DFT results

With DD-RSH-CAM, we obtain for the Ti_Sc defect in Ca1 O6 Sc2 Ti1 (space group R3) (Wyck. 3a, frac. coords. 0 0 0.22) (remark: further charges may be stable) a (+1/0) donor level above the valence band of 4.59 eV.
Calculations on Bi2 La1 Pd7 (space group I4/mmm) with r2SCAN yield a volume of 20 Å³ per atom.